Calculations on TaTiMnO6 (P42nm, no. 102) with r²SCAN+U yield a spacing between the uppermost valence band and the next one of like spin of 0.00 eV. Calculations on NiZnMg2O4 (P2/m, no. 10) with r²SCAN+U yield a spacing between the uppermost valence band and the next one of like spin of 0.00 eV. With r²SCAN+U, we obtain for tetragonal NiPr2O4 (I4/mmm, no. 139) a spacing between the uppermost valence band and the next one of like spin of 0.65 eV.